First-principles data

Formula  Symmetry  Functional  Result
NaTlPb2Br6  R3  r2SCAN+rVV10  electron effective mass m* 0.99 m_0
Bi3RuTi2O9  C2/m  BEEF-vdW  DOS near EF (about ±0.4 eV) 0.360 states/eV per atom